Computed values

BaSr(CO3)2 (space group C2/c)
functional: r2SCAN
energy offset between the first and second valence bands: 0.30 eV

orthorhombic VNiPt (space group Imm2)
functional: r2SCAN
electric field gradient Vzz at V: 0.30 ×10²¹ V/m²
asymmetry parameter η of the V EFG tensor: 0.74
size of the V NMR quadrupolar coupling CQ: 0.379 MHz
highest zero-field quadrupole resonance frequency of the V nuclei: 0.076 MHz
electric field gradient Vzz at Ni: 2.43 ×10²¹ V/m²
asymmetry parameter η of the Ni EFG tensor: 0.75

rhombohedral Na2AgTlCl6 (space group R3)
functional: HISS
c44: 6.59 GPa
Poisson's ratio (Hill): 0.380
longitudinal sound velocity vl (polycrystalline): 3.124 km/s
transverse sound velocity vt of the polycrystalline aggregate: 1.373 km/s
Debye temperature from elastic constants: 157.2 K

cubic Al4SbAs3 (space group P-43m), vacant As site (Va_As), in the growth that favours it most
functional: r²SCAN+rVV10 with HSE06 band edges
formation energy E_f of the defect with charge +3 for a Fermi level at the top of the valence band: 1.99 eV
formation energy E_f of the defect with charge +2 for a Fermi level at the top of the valence band: 2.15 eV
formation energy E_f of the defect with charge +1 for a Fermi level at the top of the valence band: 1.98 eV
formation energy E_f of the defect with charge 0 for a Fermi level at the top of the valence band: 2.75 eV
formation energy E_f of the defect with charge -1 for a Fermi level at the top of the valence band: 3.26 eV